monoclinic MgMn$_{2}$Cl$_{6}$ [C2/m] was studied in r2SCAN+rVV10 (remark: not the ground state), where its magnetic moment equals 10.00 μB per formula unit.
Within DFT (PBEsol), Li2TbGa [Fm-3m] (remark: 4f moments left out) is found to have a magnetic moment of 0.00 μB per formula unit.
AgAlS2 [P3m1] was studied in r2SCAN meta-GGA, where its magnetic moment equals 0.00 μB per formula unit.
ScRu2Pd2Al3 [R3m] was studied in r2SCAN meta-GGA, where its magnetic moment equals 0.00 μB per formula unit.